According to r2SCAN+rVV10 with HSE06 band edges, Co(0001) on Ga2O3(010) (β-gallia structure) has an electron barrier of 1.11 eV.
At the PBEsol level, InAl4Sb5 (Cm, monoclinic) shows a longitudinal speed of sound in a polycrystal of 4.375 km/s, a transverse speed of sound in a polycrystal of 2.436 km/s and an elastic Debye temperature of 259.5 K.
At the r2SCAN level, V3B3C (Cmcm) shows a unscreened plasma energy of free electrons of 3.63 eV, a least unscreened plasma energy over polarisations of 2.20 eV, a plasmonic quality −ε1/ε2 at 633 nm of 0.00, a sunlight absorbed by an opaque piece of 41 %, a daylight through a 10 nm film of 20 % and a width of hyperbolic range of 0.00 eV.
At the r2SCAN level, CrMnCo2 (P4/mmm, tetragonal) shows a plasma frequency of 4.14 eV, a rms Fermi velocity of 3.44 ×10⁵ m/s, a resistivity times mean free path of 11.3 ×10⁻¹⁶ Ω m², a lowest plasma frequency of 4.06 eV, a highest plasma frequency of 4.30 eV and a resistivity times mean free path along best axis of 9.50 ×10⁻¹⁶ Ω m².
According to r2SCAN+rVV10, Pb4SnSTe4 (R-3m, rhombohedral) ((10-10) biaxial strain, ε = +2%) has an energy relative to the unstrained cell of 5.939 meV/atom and a mean in-plane stress, positive in tension of 1.456 GPa.
At the r2SCAN+rVV10 with HSE06 band edges level, monoclinic ZrSe3(001) grown on cubic Cu2O(110) shows a valence offset (film less substrate) of -0.0469 eV and a conduction offset (film less substrate) of -1.05 eV.
Experimentally, PbF2 (cubic, Fm-3m) has a band gap of 5.0 eV. According to HSE06, cotunnite-type lead fluoride has a computed band gap of 5.57 eV.
According to r2SCAN+U+rVV10, SnV3Br8 (R-3m, rhombohedral) has a band centre from the valence band top (filled shells, Br 4p) of -3.50 eV.